{"compound": "Mn₂Ir", "space_group": "Cmcm", "method": "r²SCAN", "magnetic moment [μB/formula unit]": 0.00}
{"compound": "CaFeMoSb₂(PO₄)₆", "space_group": "P1", "method": "r2SCAN+U", "remark": "the magnetic order is undecided", "magnetic moment [μB/formula unit]": 0.00}
{"compound": "HfTiC₂", "space_group": "R3̄m", "method": "r²SCAN", "magnetic moment [μB/formula unit]": 0.00}
{"compound": "FeScO₃", "space_group": "R3̄", "method": "r2SCAN+U", "magnetic moment [μB/formula unit]": 0.00}